Simulation summary

melt-quenched amorphous Ti₃₃.₃₃O₆₆.₆₇ (at.%), ruthenium-on-titanium substitution by HSE06 (remark: this method missed its lab check; a learned potential made the glass) => standard deviation over sites of the vertical charge transition level above the VBM, charge +1 to +2 0.32 eV, standard deviation over sites of the vertical charge transition level above the VBM, charge +1 to 0 0.27 eV, standard deviation over sites of the vertical charge transition level above the VBM, charge 0 to +1 0.20 eV, standard deviation over sites of the vertical charge transition level above the VBM, charge 0 to -1 0.23 eV, standard deviation over sites of the vertical charge transition level above the VBM, charge -1 to 0 0.08 eV
melt-quenched amorphous Si₃₃.₃₃O₆₆.₆₇ (at.%), carbon-on-oxygen substitution by HSE06 (remark: this method missed its lab check; a learned potential made the glass; HSE06 spreads holes too much in silica) => standard deviation over sites of the vertical charge transition level above the VBM, charge +2 to +1 0.34 eV, standard deviation over sites of the vertical charge transition level above the VBM, charge +1 to 0 0.36 eV, standard deviation over sites of the vertical charge transition level above the VBM, charge 0 to +1 0.15 eV, standard deviation over sites of the vertical charge transition level above the VBM, charge 0 to -1 0.13 eV, standard deviation over sites of the vertical charge transition level above the VBM, charge -1 to 0 1.15 eV, standard deviation over sites of the vertical charge transition level above the VBM, charge -2 to -1 1.09 eV